{"formula": "triclinic BaYMgNbO₆", "sg": "P1, no. 1", "xc": "r²SCAN", "hole Frohlich coupling": 4.65, "hole polaron binding [meV]": 363, "mean longitudinal polar phonon [meV]": 73}
{"formula": "monoclinic LiLa(CN₂)₂", "sg": "P2₁/m, no. 11", "xc": "r²SCAN", "hole Frohlich coupling": 2.78, "hole polaron binding [meV]": 149, "hole polaron mass [m_e]": 1.8, "mean longitudinal polar phonon [meV]": 52}
{"formula": "orthorhombic Ba₅P₄", "sg": "Pnma, no. 62", "xc": "r2SCAN+rVV10 and r2SCAN", "hole Frohlich coupling": 1.78, "hole polaron binding [meV]": 45, "mean longitudinal polar phonon [meV]": 24}
{"formula": "rhombohedral K₂Zr₃OF₁₂", "sg": "R3̄m, no. 166", "xc": "r²SCAN", "hole Frohlich coupling": 30.4, "mean longitudinal polar phonon [meV]": 51}